Calculated properties

Within r2SCAN+rVV10, ZnGeAsP in I212121 is found to have a unit cell volume of 335.0 Å³ and a number of formula units Z of 4.